DFT results

formula & symmetry & system & functional & result \\
\hline
Sr2NiRh4Sn3 & P-4m2 & - & r²SCAN & total DOS at the Fermi energy calculated with SOC 0.54 per eV per atom \\
Zr2CS MAX phase & P63/mmc & C 1s core level, reference: graphite, in space group 194 & r²SCAN & Fermi-referenced E_B 282.44 eV; shift in binding energy -1.96 eV; ΔBE (initial-state contribution) -0.71 eV; relaxation contribution to the binding energy shift -1.25 eV \\
HfTe3O8 & Ia-3, no. 206 & - & r²SCAN & calculated lowest direct energy gap with spin–orbit effects 4.27 eV \\
Na2CdGe2S6 & Cc, no. 9 & r2SCAN-optimized structure & G₀W₀@PBE & calculated VBM–CBM gap 3.77 eV \\